Simulation summary

PBEsol + SOC run on L12 ScPt3 finished: energy below which phonons contribute half of the electrical resistivity at 77 K = 13 meV
r²SCAN run on A15 Zr3Hg finished: energy below which phonons contribute half of the electrical resistivity at 77 K = 15 meV